DFT results

According to PBEsol, ZnCaBaP₂ [Cmc2₁, orthorhombic] has an electron effective mass of 0.31 electron masses.
According to r2SCAN, LiNa₅O₂Se [P4/mmm, tetragonal] has an electron effective mass of 0.41 electron masses.
According to r2SCAN+rVV10, Zn₂CdRb₂Se₄ [C2/m, monoclinic] has an electron effective mass of 0.21 electron masses.
According to r2SCAN+rVV10, GaIn₂TlSe₄ [I222, orthorhombic] has an electron effective mass of 0.41 electron masses.
At the r2SCAN level, SrGa2As2 [P2/m] shows an electron effective mass of 0.16 electron masses.
At the r2SCAN level, SrC2 [C2/m] shows an electron effective mass of 0.54 electron masses.
At the r2SCAN+rVV10 level, As2Te2Se [R-3m] shows an electron effective mass of 0.13 electron masses.
According to PBEsol, Cd₃Sn₂Se₄Te [Imm2, orthorhombic] (remark: doubtful: the gap is so narrow that the bands may be inverted) has an electron effective mass of 1.18 electron masses.
According to PBEsol, Al5P2As3 [I-4m2] (remark: doubtful) has an electron effective mass of 0.32 electron masses.
At the r2SCAN level, Nb₄Sr₂Li₂O₁₃ [I4/mmm, tetragonal] shows an electron effective mass of 0.46 electron masses.
According to r2SCAN+rVV10, C10H13ClN2O3S [P21] has an electron effective mass of 5.70 electron masses.
At the r2SCAN level, La₄Ge₃S₁₂ [R3c, rhombohedral] shows an electron effective mass of 3.00 electron masses.
At the LAK level, Y₄SrBaO₈ [F4̄3m, cubic] shows an electron effective mass of 0.47 electron masses.
According to HISS, Sr3PbH2 [Cmcm] has an electron effective mass of 0.24 electron masses.
At the revTPSS level, CaMgGeSiN4 [I-4] (1 + 1 superlattice) shows an electron effective mass of 0.28 electron masses.
According to r2SCAN, CdPb₃S₂Se₂ [R3m, rhombohedral] (remark: doubtful) has an electron effective mass of 0.18 electron masses.
According to r2SCAN, YInO3 [Pnma] has an electron effective mass of 0.39 electron masses.
At the HISS level, La3CuZrS7 [P63] shows an electron effective mass of 0.66 electron masses.
According to r2SCAN+rVV10, Sn4SeS3 [Pmn21] has an electron effective mass of 0.38 electron masses.
At the r2SCAN+rVV10 level, SO2ClF [Pca21] shows an electron effective mass of 1.50 electron masses.
According to r2SCAN+rVV10, C3H9IN6O [P-1] has an electron effective mass of 6.60 electron masses.
According to LDA, ZnAsP [I212121] has an electron effective mass of 0.20 electron masses.
At the PBEsol level, Al3BN2P2 [P-4m2] (remark: doubtful: the gap is so narrow that the bands may be inverted) shows an electron effective mass of 0.37 electron masses.
According to r2SCAN, K3MoN3 [Cmcm] has an electron effective mass of 0.57 electron masses.
At the r2SCAN level, BaK₂GeO₄ [I4̄, tetragonal] shows an electron effective mass of 0.45 electron masses.
At the r2SCAN+rVV10 level, PtY₇Br₁₂ [R3̄, rhombohedral] shows an electron effective mass of 1.30 electron masses.
At the r2SCAN+rVV10 level, PuIClF [R3m] shows an electron effective mass of 38.00 electron masses.
According to r2SCAN, UPbK₂O₆ [Fm3̄m, cubic] has an electron effective mass of 46.00 electron masses.
According to mBJ, SnZrSe4 [I-4] has an electron effective mass of 0.73 electron masses.
At the AM05 level, MgTiF₆ (magnesium hexafluorotitanate) [Fm3̄m, cubic] (remark: doubtful) shows an electron effective mass of 5.91 electron masses.
At the HSE06 with spin-orbit coupling where it matters, over all directions level, Ga₁₆CdHg₇O₃₂ [P4̄3m, cubic] (carriers: electrons) shows an electron effective mass of 0.22 electron masses.
According to r2SCAN, SbGaCl₆ [R3̄, rhombohedral] has an electron effective mass of 0.85 electron masses.